Computed values

CaLa4Y3Se8 (calcium lanthanum yttrium selenide) [R-3m] by r2SCAN+rVV10 → main component V_zz of the EFG tensor at Ca 0.15 ×10²¹ V/m², EFG asymmetry parameter η at the Ca site 0.00, size of the Ca NMR quadrupolar coupling C_Q 0.152 MHz, maximum calcium nuclear quadrupole resonance (NQR) frequency 0.032 MHz, main component V_zz of the EFG tensor at Y -0.33 ×10²¹ V/m², EFG asymmetry parameter η at the Y site 0.86
Ta-W-Mo compound Ta3WMo [C2/m] by EAM (force field) → G_VRH 90.06 GPa, E_VRH 237.8 GPa, Hill-averaged Poisson ratio 0.320, longitudinal wave speed c_L in a polycrystal 4.608 km/s, transverse wave speed c_T in a polycrystalline solid 2.369 km/s, elastic Debye temperature θ_D 307.0 K
FeZn7 [Fm-3m] by DFT-r2SCAN → main component V_zz of the EFG tensor at Fe 0.00 ×10²¹ V/m²
BaMnIrO6 (barium manganese iridium oxide) [P312] by r2SCAN+U → single-axis rms displacement u_rms (Ba, 0 K) 0.039 Å, single-axis rms displacement u_rms (Mn, 0 K) 0.037 Å, single-axis rms displacement u_rms (Ir, 0 K) 0.028 Å, single-axis rms displacement u_rms (O, 0 K) 0.057 Å
PdNi2Si2 (palladium nickel silicide) [P4/mbm], V_Ni (q = 0), 30-atom host supercell, chemical potentials taken from the elemental phases by DFT-HSE06 (remark: doubtful: it includes the strain energy of another functional's geometry) → formation energy E_f 1.35 eV
ThAuSi (thorium gold silicide) [P-6m2] by DFT-r2SCAN → reflectivity at 450 nm 44 %, reflectivity at 550 nm 46 %, reflectivity at 633 nm 43 %, reflectivity at 650 nm 43 %
1T-palladium diselenide by PBEsol+DMFT → largest local d moment surviving at long times in the paramagnet 0.037 μB, maximum short-time (τ = 0) d-shell moment 0.960 μB, effective mass enhancement 1.035
ScNpO4(OH)2 [P-1] by DFT-r2SCAN → electronic band gap at the r2SCAN level without SOC 1.22 eV
CaMn2Bi2 [P21/m] by DFT-r2SCAN → C44 16.3 GPa, C55 26.0 GPa, C66 9.0 GPa, C15 -1.1 GPa, C25 -11.3 GPa, C35 7.6 GPa
Ta2TiSi3C6 [P3m1], biaxially strained by +2% in the (11-20) plane by DFT-PBEsol → mean atomic volume 12.3 A^3/atom
LaTaS4 (lanthanum tantalum sulfide) [I4_1/amd] by r2SCAN+rVV10 → formation energy -1.63 eV per atom
Sr-Pt-In compound SrPt2In5 [Immm] by DFT-r2SCAN → worst-axis resistivity scaling figure of merit ρ_0 × λ 28.1 ×10⁻¹⁶ Ω m²
amorphous Sb50As17Se24S9 by r2SCAN+rVV10 (remark: a learned potential made the glass) → phonon heat capacity C_v(500 K) in the harmonic approximation 0.258 kJ/(kg K), phonon heat capacity C_v(600 K) in the harmonic approximation 0.259 kJ/(kg K)
ScCu2Au [I4/mmm] by DFT-r2SCAN → bare plasma frequency ω_pl 5.27 eV, Fermi velocity v_F (rms) 6.65 ×10⁵ m/s, ρλ 12.4 ×10⁻¹⁶ Ω m², ħω_p,min 4.03 eV, plasma frequency along the direction where it is highest 5.79 eV, product of bulk resistivity and mean free path (ρ_0λ) along the optimal axis 10.3 ×10⁻¹⁶ Ω m²
Ag7SbSe6 [R3] by DFT-r2SCAN → main component V_zz of the EFG tensor at Sb -0.90 ×10²¹ V/m², EFG asymmetry parameter η at the Sb site 0.00, size of the Sb NMR quadrupolar coupling C_Q 11.8 MHz, maximum antimony nuclear quadrupole resonance (NQR) frequency 3.54 MHz
Fe-Ni compound FeNi3 [Imm2] by DFT-r2SCAN → C11 294 GPa, C12 125 GPa, C13 188 GPa, C22 370 GPa, C23 123 GPa, C33 324 GPa